1. MgZrSb (space group P4/nmm, #129): GGA-PBEsol volume of the conventional unit cell 136.2 Å³, number of formula units Z 2